Compound & Symmetry & Method & Remark & Result \\
\hline
ZrSn$_{2}$Se$_{4}$ (zirconium tin selenide) & #55 & r²SCANh & - & unit-cell volume (Z = 2) 426.6 Å³; volume per atom 30.47 Å³ \\
Al$_{3}$B$_{5}$N$_{8}$ & #156 & PBE+D3(BJ) & - & unit cell volume 159.2 Å³; number of atoms in the cell 16; volume per atom 9.953 Å³ \\
Co-Pd-Ni compound CoPd$_{3}$Ni$_{4}$ & #139 & EAM (force field) & - & conventional cell volume (16 atoms) 202.2 Å³ \\
MgSe2 & C2/m & HSE & doubtful: it relaxed to a cell whose proportions differ from the given one's by over 8% & volume of the unit cell (Z = 2) 148.0 Å³ \\
TiPtSi (titanium platinum silicide) & #216 & PET-OMAD-S (machine-learned potential) & - & unit-cell volume (Z = 4) 199.3 Å³; volume per atom 16.61 Å³ \\
Zn$_{6}$GeO$_{8}$ & #225 & MACE-MPA-0 (machine-learned potential) & - & unit cell volume 645.3 Å³; number of atoms in the cell 60 \\
AgAlSe2O8 & C2/m & SevenNet-0+D3(BJ) (machine-learned potential) & - & unit cell volume 311.2 Å³; number of atoms in the cell 24; volume per atom 12.97 Å³ \\
Hf2SnSb3 & P-4m2 & GGA-PBEsol & - & unit cell volume (Z = 1) 139.0 Å³ \\